Q: What does r2SCAN meta-GGA give for Tb2Ni3Si5 (space group No. 72)?
A: The ρ(300 K) is 22.8 uOhm cm.

Task: estimate the DFT (PBEsol) result for BaPdSn2 (space group No. 166).
Answer: ρ(300 K) 21.8 uOhm cm

Q: What does DFT (PBEsol) give for ZrW2AlC2 (space group No. 194) (on the lattice of ZrTa2AlC2)?
A: The ρ(300 K) is 90.7 uOhm cm.

Task: estimate the r2SCAN meta-GGA result for ScMgPd2 (space group No. 123).
Answer: ρ(300 K) 8.6 uOhm cm

Task: estimate the r2SCAN meta-GGA result for L12 Au3Ni.
Answer: ρ(300 K) 5.8 uOhm cm

Q: What does r2SCAN meta-GGA give for ordered TaTiGe0.5Si0.5 (space group No. 99) (on the lattice of Ta2V2GeSi)?
A: The ρ(300 K) is 17.4 uOhm cm.

Task: estimate the DFT (PBEsol) result for AuPd3 (space group No. 139).
Answer: ρ(300 K) 10.1 uOhm cm

Q: What does DFT (PBEsol) give for Ti5MoSb2 (space group No. 115) (remark: doubtful)?
A: The ρ(300 K) is 121.2 uOhm cm.

Q: What does r2SCAN meta-GGA give for HfIrCu (space group No. 62)?
A: The ρ(300 K) is 30.7 uOhm cm.

Q: What does DFT (PBEsol) give for HfCo2ZnGe2 (space group No. 164)?
A: The ρ(300 K) is 46.6 uOhm cm.

Task: estimate the r2SCAN meta-GGA result for tungsten diphosphide (space group No. 36).
Answer: ρ(300 K) 34.0 uOhm cm

Task: estimate the r2SCAN meta-GGA result for C54 titanium digermanide (space group No. 70).
Answer: ρ(300 K) 14.0 uOhm cm
Experiment gives TiGe2 (Fddd) a resistivity of 20 μΩ cm.

Task: estimate the r2SCAN meta-GGA result for ZrRhGe (space group No. 62).
Answer: ρ(300 K) 80.0 uOhm cm

Task: estimate the DFT (PBEsol) result for Hf3Pd (space group P4/mmm).
Answer: ρ(300 K) 35.9 uOhm cm

Q: What does DFT (PBEsol) give for hcp cadmium (-0.75% uniaxial strain along [11-20])?
A: The ρ(300 K) is 7.9 uOhm cm.
As measured, unstrained Cd (hcp, P63/mmc) has a resistivity of 7.4 μΩ cm.

Q: What does r2SCAN meta-GGA give for Mg2Sc2Zr (space group I4/mmm)?
A: The ρ(300 K) is 36.8 uOhm cm.

Q: What does r2SCAN meta-GGA give for BaSi6 (space group No. 63)?
A: The ρ(300 K) is 31.0 uOhm cm.

Task: estimate the r2SCAN meta-GGA result for D024 DyAl3.
Answer: ρ(300 K) 13.0 uOhm cm

Q: What does r2SCAN meta-GGA give for Sr2AlAu (space group Amm2)?
A: The ρ(300 K) is 35.4 uOhm cm.

Q: What does DFT (PBEsol) give for Y2TiRh3 (space group No. 123) (on the lattice of Sc2TiRh3)?
A: The ρ(300 K) is 27.7 uOhm cm.

Task: estimate the r2SCAN meta-GGA result for Ta2Nb4C3N3 (space group No. 156).
Answer: ρ(300 K) 52.8 uOhm cm

Q: What does DFT (PBEsol) give for Y3Zn2Ga (space group P-3m1)?
A: The ρ(300 K) is 49.8 uOhm cm.

Task: estimate the DFT (PBEsol) result for AgLaPt (space group P4/nmm) (on the lattice of MgLaPt).
Answer: ρ(300 K) 17.6 uOhm cm

Task: estimate the r2SCAN meta-GGA result for nickel monophosphide (space group No. 61).
Answer: ρ(300 K) 41.9 uOhm cm

Task: estimate the r2SCAN meta-GGA result for Sc3CoAl3Si2 (space group No. 189).
Answer: ρ(300 K) 30.5 uOhm cm

Q: What does DFT (PBEsol) give for Zr2BS (space group No. 194)?
A: The ρ(300 K) is 32.7 uOhm cm.

Q: What does r2SCAN meta-GGA give for La2Rh5B4 (space group No. 69)?
A: The ρ(300 K) is 47.0 uOhm cm.

Q: What does r2SCAN meta-GGA give for Zr2TiAg (space group No. 131)?
A: The ρ(300 K) is 77.7 uOhm cm.

Q: What does DFT (PBEsol) give for TiNbSnC (space group No. 186) (on the lattice of TiNbGaC)?
A: The ρ(300 K) is 15.9 uOhm cm.

Task: estimate the r2SCAN meta-GGA result for Zr8Re (space group No. 148).
Answer: ρ(300 K) 140.1 uOhm cm

Q: What does DFT (PBEsol) give for Fe9Co7 (space group No. 221)?
A: The ρ(300 K) is 2.4 uOhm cm.

Task: estimate the r2SCAN meta-GGA result for Ti2P (space group No. 189).
Answer: ρ(300 K) 150.0 uOhm cm